Simulation summary

When scandium aluminate perovskite in Pnma is calculated with DFT-r2SCAN, the slope of the CB edge energy vs. temperature at room temperature in a fixed cell is -0.31 meV/K, the zero-point renormalization of the conduction band minimum at fixed lattice parameters is -372 meV and the conduction band edge shift at room temperature (fixed lattice) is -415 meV. When ordered Hf0.875Ti0.125O2 in P1 is calculated with DFT-r2SCAN, the slope of the CB edge energy vs. temperature at room temperature in a fixed cell is -0.22 meV/K, the zero-point renormalization of the conduction band minimum at fixed lattice parameters is -584 meV and the conduction band edge shift at room temperature (fixed lattice) is -642 meV.